{"compound": "VBr4", "space_group": "Cmmm", "method": "r2SCAN+rVV10", "total spin moment [μB/formula unit]": 1.0}
{"compound": "La3AlS6", "space_group": "Cmc21", "method": "HSE06", "total magnetic moment [μB/formula unit]": 0.00}